Calculated properties

According to r²SCAN+rVV10, CuIn₅Te₈ (P4̄) has a total magnetic moment of 0.00 μB/formula unit.
At the optB86b-vdW level, (HF)₄(NO₂F) (P1) shows a total spin moment of 0.00 μB per formula unit.
At the r²SCAN+U level, Sr₂FeO₃F (P4/nmm) shows a magnetic moment of 0.00 μB/formula unit.
According to LAK, cubanite (CuFe₂S₃) (remark: in its own antiferromagnetic order) has a total magnetic moment of 0.00 μB per formula unit.
According to r2SCAN, AgNiSe₂ (R3̄m) has a net magnetic moment of 0.00 μB per formula unit.
According to PBEsol, ZrCrN₂ (P3̄m1) (remark: not the ground state) has a net magnetic moment per formula unit of 2.32 μB.
At the r2SCAN level, Sr₂La₄Mg₂RuO₁₂ (I4/mmm) shows a total spin moment per formula unit of 2.00 μB.
At the r2SCAN level, ScIn₂N₃ (Pc) shows a total magnetic moment per formula unit of 0.00 μB.
At the r²SCAN+U level, MgFeOF₃ (Cc) shows a magnetic moment of 0.00 μB/formula unit.
At the r²SCAN+rVV10 level, AgGaNb₂S₅ (Pm) shows a magnetic moment of 0.00 μB/formula unit.
At the HSE06+D3 level, KAuSe (Cmcm) shows a net magnetic moment of 0.00 μB/formula unit.
At the r²SCAN+rVV10 level, Y3Sc2Al3O12 (Ia-3d) shows a magnetic moment per formula unit of 0.00 μB.
At the r2SCAN level, CsSmZnTe₃ (Cmcm) (remark: 4f moments left out) shows a magnetic moment of 0.00 μB/formula unit.
According to HSE06, Fe₅BiSe₄ (Immm) (remark: not the ground state) has a magnetic moment per formula unit of 18.99 μB.
According to HISS, Ru₂MoAl₇Co (Cm) (remark: another spin order may be lower) has a magnetic moment of 1.80 μB/formula unit.
According to HSE06, orthorhombic ZnTa₂O₆ has a total magnetic moment of 0.00 μB/formula unit.